First-principles data

compound, space group, method, remark, result
Ca4LuO(BO3)3, No. 8, DFT (r2SCAN), signs depend on the cell's orientation, electro-optical coefficient r13 0.75 pm/V; electro-optical coefficient r23 -0.64 pm/V; electro-optical coefficient r53 0.62 pm/V; electro-optical coefficient r51 0.49 pm/V
Rb2S2, No. 189, r2SCAN and r2SCAN+rVV10, signs depend on the cell's orientation, electro-optical coefficient r11 -0.35 pm/V
CoSi3P3, No. 4, DFT (r2SCAN), signs depend on the cell's orientation, electro-optical coefficient r22 -1.10 pm/V; electro-optical coefficient r41 -0.40 pm/V; electro-optical coefficient r63 -0.38 pm/V; electro-optical coefficient r52 -0.34 pm/V; electro-optical coefficient r12 0.14 pm/V; electro-optical coefficient r43 0.09 pm/V
In3AlAs4, No. 215, r2SCAN and r2SCAN+rVV10, signs depend on the cell's orientation, electro-optical coefficient r41 -2.38 pm/V
Sr2Ca2SbAsO, No. 107, r2SCAN and r2SCAN+rVV10, signs depend on the cell's orientation, electro-optical coefficient r13 2.21 pm/V; electro-optical coefficient r33 -0.19 pm/V; electro-optical coefficient r51 0.06 pm/V
ScSnF7, No. 4, DFT (r2SCAN), signs depend on the cell's orientation, electro-optical coefficient r41 0.09 pm/V; electro-optical coefficient r63 0.03 pm/V
LaYO2Te, No. 107, DFT (r2SCAN), signs depend on the cell's orientation, electro-optical coefficient r33 1.89 pm/V; electro-optical coefficient r51 -0.80 pm/V; electro-optical coefficient r13 -0.44 pm/V
Ba4Si2Te5Se3, P1, r2SCAN and r2SCAN+rVV10, signs depend on the cell's orientation, electro-optical coefficient r51 -0.22 pm/V; electro-optical coefficient r23 -0.18 pm/V; electro-optical coefficient r41 0.11 pm/V; electro-optical coefficient r52 -0.06 pm/V; electro-optical coefficient r12 0.04 pm/V; electro-optical coefficient r63 0.03 pm/V
AgCdAlTe3, No. 8, r2SCAN and r2SCAN+rVV10, signs depend on the cell's orientation, electro-optical coefficient r11 -5.96 pm/V; electro-optical coefficient r33 4.36 pm/V; electro-optical coefficient r31 3.61 pm/V; electro-optical coefficient r53 3.48 pm/V; electro-optical coefficient r21 2.06 pm/V; electro-optical coefficient r62 1.79 pm/V
matteuccite (NaHSO4·H2O), -, DFT (r2SCAN), signs depend on the cell's orientation, electro-optical coefficient r33 1.48 pm/V; electro-optical coefficient r53 -1.43 pm/V; electro-optical coefficient r31 -1.32 pm/V; electro-optical coefficient r62 -1.21 pm/V; electro-optical coefficient r21 -1.10 pm/V; electro-optical coefficient r23 0.99 pm/V
BaAg2GeTeS3, No. 1, r2SCAN and r2SCAN+rVV10, signs depend on the cell's orientation, electro-optical coefficient r51 2.98 pm/V; electro-optical coefficient r22 2.94 pm/V; electro-optical coefficient r52 -2.75 pm/V; electro-optical coefficient r31 -1.58 pm/V; electro-optical coefficient r42 -1.45 pm/V; electro-optical coefficient r21 -1.36 pm/V
KBa2P5O15, Pc, DFT (r2SCAN), signs depend on the cell's orientation, electro-optical coefficient r21 0.38 pm/V; electro-optical coefficient r62 0.35 pm/V; electro-optical coefficient r31 0.25 pm/V; electro-optical coefficient r51 -0.21 pm/V